Simulation summary

## CdTi<sub>2</sub>Br<sub>4</sub> [C2/m, monoclinic]
r²SCAN results
unit cell volume: 407.8 Å³
number of atoms in the cell: 14

## marcasite-type CoTe<sub>2</sub>
r2SCAN+D4 results
cell volume (Z = 2): 132.3 Å³

## SnCuAu<sub>2</sub> [P-6m2, hexagonal]
r²SCAN results
unit-cell volume: 79.37 Å³
number of atoms in the cell: 4
volume per atom: 19.84 Å³

## SnSr<sub>3</sub>Ge<sub>5</sub>P<sub>6</sub> [Cm, monoclinic]
r²SCAN results
unit cell volume: 687.9 Å³
number of formula units Z: 2

## Ti3NbO8 [Cmmm]
r²SCAN results
cell volume (24 atoms): 227.5 Å³

## V<sub>4</sub>Sr<sub>4</sub>O<sub>11</sub> [C2/c, monoclinic]
HSE06 results
cell volume V: 934.8 Å³
number of formula units Z: 4

## Al<sub>2</sub>Pd [Fm-3m, cubic]
PBE results
volume of the conventional unit cell (Z = 4): 210.0 Å³

## Sc2S [P63mc]
r2SCAN+SOC results
conventional cell volume: 124.2 Å³
number of atoms in the cell: 6

## Ta<sub>2</sub>AgLiO<sub>6</sub> [R3, rhombohedral]
MACE-MPA-0 (machine-learned potential) results
conventional cell volume (hexagonal axes): 357.4 Å³
number of atoms in the cell: 30

## TiSnBa<sub>2</sub>O<sub>6</sub> [Amm2, orthorhombic]
PET-MAD-S 1.6 (machine-learned potential) results
unit cell volume (20 atoms): 272.6 Å³
volume per atom: 13.63 Å³

## PbSnCs<sub>2</sub>Se<sub>6</sub> [P1, triclinic]
PET-OMAD-S (machine-learned potential) results
unit cell volume: 350.8 Å³
number of formula units Z: 1

## RbNaPH [P3m1]
r²SCAN results
unit cell volume: 99.63 Å³
number of formula units Z: 1
volume per atom: 24.91 Å³

## Ru<sub>4</sub>CuAgPtNi [Pmm2, orthorhombic]
PBEsol results
volume of the unit cell: 107.1 Å³
number of atoms in the cell: 8

## Na6OTe2 [Fm-3m]
SevenNet-l3i5 (machine-learned potential) results
cell volume V: 913.7 Å³
number of formula units Z: 4
volume per atom: 25.38 Å³

## K2Pb2Ti2O7 [P-3]
r²SCAN results
unit cell volume: 244.7 Å³
number of formula units Z: 1
volume per atom: 18.82 Å³

## In<sub>3</sub>NiPd [P3m1, trigonal]
LDA results
conventional cell volume: 89.11 Å³
number of formula units Z: 1

## TaB<sub>2</sub> [P6<sub>3</sub>/mmc, hexagonal]
PET-OMat-S (machine-learned potential) results
unit-cell volume (12 atoms): 118.1 Å³
volume per atom: 9.844 Å³

## Mg<sub>2</sub>BaF<sub>6</sub> [P-31m, trigonal]
HSE06 results
conventional cell volume: 135.5 Å³
number of atoms in the cell: 9
volume per atom: 15.06 Å³

## Sn<sub>4</sub>CuPd<sub>2</sub>Ni [C2/m, monoclinic]
SevenNet-l3i5 (machine-learned potential) results
cell volume V: 310.9 Å³
number of atoms in the cell: 16
volume per atom: 19.43 Å³

## SnVS<sub>4</sub> [Cmmm, orthorhombic]
MACE-MPA-0 (machine-learned potential) results
cell volume V (12 atoms): 248.4 Å³

## YbF<sub>2</sub> [P-62m, hexagonal]
r²SCAN results
unit cell volume (Z = 3): 114.9 Å³

## Ga<sub>2</sub>SiSe [I-42d, tetragonal]
HSE06 results
unit cell volume (Z = 4): 370.4 Å³
volume per atom: 23.15 Å³

## In<sub>2</sub>MgSr [Fm-3m, cubic]
r²SCAN results
cell volume V: 440.9 Å³
number of formula units Z: 4

## PtNi2 [Immm]
PBE results
volume of the unit cell: 75.68 Å³
number of atoms in the cell: 6